First-principles data

At the DFT-r2SCAN level, TiFeLa2PN3 (P4/nmm) shows a mass density of 6.08 g cm⁻³, a formation energy ΔE_cp relative to the most competing phases of -63 meV/atom and a cohesive energy (E_coh) of 5.90 eV/atom.
At the r2SCAN+rVV10 level, TlSbSe2 (R-3m) shows a mass density of 7.13 g cm⁻³, a formation energy ΔE_cp relative to the most competing phases of 5 meV/atom and a cohesive energy (E_coh) of 3.02 eV/atom.
At the DFT-r2SCAN level, AuPd (I41/amd) shows a mass density of 15.57 g cm⁻³, a formation energy ΔE_cp relative to the most competing phases of -11 meV/atom, a cohesive energy (E_coh) of 3.87 eV/atom and a DOS(E_F) of 0.34 per eV per atom.
According to DFT-r2SCAN, Cd3Pd2 (P-3m1) has a mass density of 9.303 g cm⁻³, a ⟨d_NN⟩ of 2.741 Å, a cell parameter a of 4.538 Å, a lattice parameter c of 5.506 Å and an avg. 1NN shell distance (Cd site) of 2.951 Å.
As measured, In2Co (Fddd) has a density of 8.68 g/cm³ (CuMg2 type). At the DFT-r2SCAN level, In2Co (Fddd) shows a mass density of 8.64 g cm⁻³, a formation energy ΔE_cp relative to the most competing phases of 55 meV/atom, a cohesive energy (E_coh) of 3.13 eV/atom and a DOS(E_F) of 0.50 per eV per atom.
At the DFT-r2SCAN level, AlNiZr (P-62m) shows a mass density of 6.18 g cm⁻³, a formation energy ΔE_cp relative to the most competing phases of -60 meV/atom, a cohesive energy (E_coh) of 5.32 eV/atom and a DOS(E_F) of 0.35 per eV per atom.
According to DFT-r2SCAN, Ti10Si3As3 (P-62m) has a mass density of 5.26 g cm⁻³, a formation energy ΔE_cp relative to the most competing phases of 15 meV/atom, a cohesive energy (E_coh) of 5.23 eV/atom and a DOS(E_F) of 0.67 per eV per atom.
At the DFT-r2SCAN level, BiYCa2O6 (R3) shows a mass density of 5.52 g cm⁻³, a formation energy ΔE_cp relative to the most competing phases of 0 meV/atom and a cohesive energy (E_coh) of 5.41 eV/atom.